Computed values

| formula | space group | theory | E_f [eV per atom] |
|---|---|---|---|
| Cs2AgCoCl6 | Fm-3m, cubic | r2SCAN+rVV10 | -1.50 |
| YZnPSe | P63mc, hexagonal | r2SCAN+rVV10 | -1.33 |
| BaNi2P4 | Immm | DFT-r2SCAN | -0.76 |
| NaLuO2 | R-3m, rhombohedral | DFT-HSE06 | -2.88 |